Computed values

With r2SCAN+U, we obtain for CuAgCa2F8 (No. 2) an electric field gradient V_zz at Ag of -13.5 ×10²¹ V/m², a quadrupole asymmetry parameter for silver of 0.42, an electric field gradient V_zz at Ca of 0.74 ×10²¹ V/m², a quadrupole asymmetry parameter for calcium of 0.53, a magnitude of C_Q(Ca) of 0.734 MHz and a highest nuclear quadrupole resonance frequency of calcium of 0.153 MHz. Calculations on FeW(PO4)2 (P21/m) with r2SCAN+U yield an electric field gradient V_zz at Fe of 10.6 ×10²¹ V/m², a quadrupole asymmetry parameter for iron of 0.08, an electric field gradient V_zz at W of 42.9 ×10²¹ V/m² and a quadrupole asymmetry parameter for tungsten of 0.73. With r2SCAN, we obtain for TiAgSn (P63/mmc) an electric field gradient V_zz at Sn of 9.83 ×10²¹ V/m² and a quadrupole asymmetry parameter for tin of 0.14. With r2SCAN, we obtain for ZnNi9Co2 (No. 123) an electric field gradient V_zz at Co of -3.91 ×10²¹ V/m², a quadrupole asymmetry parameter for cobalt of 0.00, a magnitude of C_Q(Co) of 39.7 MHz, a highest nuclear quadrupole resonance frequency of cobalt of 8.51 MHz, an electric field gradient V_zz at Zn of 0.24 ×10²¹ V/m² and a quadrupole asymmetry parameter for zinc of 0.00. With r2SCAN+rVV10, we obtain for In2AgCsI8 (No. 147) an electric field gradient V_zz at In of -0.38 ×10²¹ V/m², a quadrupole asymmetry parameter for indium of 0.00, a magnitude of C_Q(In) of 7.09 MHz and a highest nuclear quadrupole resonance frequency of indium of 1.18 MHz. Calculations on C4H10N2O10Zn (No. 15) with r2SCAN+rVV10 yield an electric field gradient V_zz at N of 0.81 ×10²¹ V/m², a quadrupole asymmetry parameter for nitrogen of 0.13, a magnitude of C_Q(N) of 0.399 MHz, a highest nuclear quadrupole resonance frequency of nitrogen of 0.312 MHz, an electric field gradient V_zz at Zn of 3.01 ×10²¹ V/m² and a quadrupole asymmetry parameter for zinc of 0.96. With r2SCAN+rVV10, we obtain for Tl3LaSb2Te6 (C2/m) an electric field gradient V_zz at La of 3.31 ×10²¹ V/m², a quadrupole asymmetry parameter for lanthanum of 0.54, a magnitude of C_Q(La) of 16.5 MHz, a highest nuclear quadrupole resonance frequency of lanthanum of 3.43 MHz, an electric field gradient V_zz at Sb of -3.01 ×10²¹ V/m² and a quadrupole asymmetry parameter for antimony of 0.28. Calculations on GaPdRu2Sc4 (No. 166) with r2SCAN yield an electric field gradient V_zz at Ru of -1.37 ×10²¹ V/m², a quadrupole asymmetry parameter for ruthenium of 0.00, a magnitude of C_Q(Ru) of 15.2 MHz, a highest nuclear quadrupole resonance frequency of ruthenium of 4.57 MHz, an electric field gradient V_zz at Pd of -0.33 ×10²¹ V/m² and a quadrupole asymmetry parameter for palladium of 0.00. With r2SCAN, we obtain for Zn2AgLa2 (No. 127) an electric field gradient V_zz at Zn of -0.71 ×10²¹ V/m², a quadrupole asymmetry parameter for zinc of 0.33, a magnitude of C_Q(Zn) of 2.10 MHz and a highest nuclear quadrupole resonance frequency of zinc of 0.617 MHz. With r2SCAN, we obtain for Mn2MoGeN (No. 123) an electric field gradient V_zz at Mo of -16.9 ×10²¹ V/m², a quadrupole asymmetry parameter for molybdenum of 0.00, a magnitude of C_Q(Mo) of 8.98 MHz, a highest nuclear quadrupole resonance frequency of molybdenum of 2.70 MHz, an electric field gradient V_zz at Mn of -6.59 ×10²¹ V/m² and a quadrupole asymmetry parameter for manganese of 0.91. Calculations on CuPt2Ta (No. 59) with r2SCAN yield an electric field gradient V_zz at Ta of 4.81 ×10²¹ V/m², a magnitude of C_Q(Ta) of 369 MHz, a highest nuclear quadrupole resonance frequency of tantalum of 79.0 MHz, an electric field gradient V_zz at Cu of 2.17 ×10²¹ V/m² and a quadrupole asymmetry parameter for copper of 0.33. With r2SCAN+rVV10, we obtain for C4H4O4Pb (No. 14) an electric field gradient V_zz at Pb of 13.9 ×10²¹ V/m² and a quadrupole asymmetry parameter for lead of 0.30. Calculations on Mg4RhIn3 (P4/mmm) with r2SCAN yield an electric field gradient V_zz at Rh of 6.68 ×10²¹ V/m² and a quadrupole asymmetry parameter for rhodium of 0.00. With r2SCAN+rVV10, we obtain for HgAg2GeTe4 (No. 121) an electric field gradient V_zz at Ag of -2.12 ×10²¹ V/m², a quadrupole asymmetry parameter for silver of 0.00, an electric field gradient V_zz at Te of 44.6 ×10²¹ V/m² and a quadrupole asymmetry parameter for tellurium of 0.66. With r2SCAN, we obtain for RbUO6As (No. 15) an electric field gradient V_zz at As of 0.88 ×10²¹ V/m², a quadrupole asymmetry parameter for arsenic of 0.45, a magnitude of C_Q(As) of 6.60 MHz and a highest nuclear quadrupole resonance frequency of arsenic of 3.41 MHz. With r2SCAN, we obtain for TiLa4O4Se4 (No. 12) an electric field gradient V_zz at Ti of -14.2 ×10²¹ V/m², a quadrupole asymmetry parameter for titanium of 0.00, a magnitude of C_Q(Ti) of 84.6 MHz and a highest nuclear quadrupole resonance frequency of titanium of 18.1 MHz. Calculations on CeKBr3 (No. 12) with r2SCAN+U yield an electric field gradient V_zz at K of -0.24 ×10²¹ V/m², a quadrupole asymmetry parameter for potassium of 0.36, a magnitude of C_Q(K) of 0.356 MHz and a highest nuclear quadrupole resonance frequency of potassium of 0.182 MHz. Calculations on Sn3IrLa3Ge2 (No. 189) with r2SCAN yield an electric field gradient V_zz at La of 3.00 ×10²¹ V/m², a magnitude of C_Q(La) of 14.9 MHz, a highest nuclear quadrupole resonance frequency of lanthanum of 3.20 MHz, an electric field gradient V_zz at Sn of -13.6 ×10²¹ V/m² and a quadrupole asymmetry parameter for tin of 0.23. With r2SCAN, we obtain for Al2AuPd8 (No. 71) an electric field gradient V_zz at Al of -1.18 ×10²¹ V/m², a quadrupole asymmetry parameter for aluminum of 0.34, a magnitude of C_Q(Al) of 4.19 MHz and a highest nuclear quadrupole resonance frequency of aluminum of 1.23 MHz. Calculations on Cs2PuP2O8 (No. 164) with r2SCAN+U yield an electric field gradient V_zz at Cs of -2.68 ×10²¹ V/m², a quadrupole asymmetry parameter for cesium of 0.06, a magnitude of C_Q(Cs) of 0.222 MHz, a highest nuclear quadrupole resonance frequency of cesium of 0.048 MHz, an electric field gradient V_zz at P of -2.84 ×10²¹ V/m² and a quadrupole asymmetry parameter for phosphorus of 0.00. Calculations on Be5Pt (No. 216) with r2SCAN yield an electric field gradient V_zz at Pt of 0.00 ×10²¹ V/m². With r2SCAN, we obtain for WZnMg2N4 (No. 121) an electric field gradient V_zz at Mg of -0.58 ×10²¹ V/m², a quadrupole asymmetry parameter for magnesium of 0.00, a magnitude of C_Q(Mg) of 2.78 MHz, a highest nuclear quadrupole resonance frequency of magnesium of 0.834 MHz, an electric field gradient V_zz at Zn of 3.10 ×10²¹ V/m² and a quadrupole asymmetry parameter for zinc of 0.00. With r2SCAN+U, we obtain for vanadium ferrite (No. 12) an electric field gradient V_zz at V of 7.12 ×10²¹ V/m², a quadrupole asymmetry parameter for vanadium of 0.88, a magnitude of C_Q(V) of 8.95 MHz and a highest nuclear quadrupole resonance frequency of vanadium of 1.76 MHz. Calculations on AlCuNa2As2 (No. 72) with r2SCAN yield an electric field gradient V_zz at Na of 0.44 ×10²¹ V/m², a quadrupole asymmetry parameter for sodium of 0.71, a magnitude of C_Q(Na) of 1.11 MHz, a highest nuclear quadrupole resonance frequency of sodium of 0.602 MHz, an electric field gradient V_zz at Cu of -0.49 ×10²¹ V/m² and a quadrupole asymmetry parameter for copper of 0.30.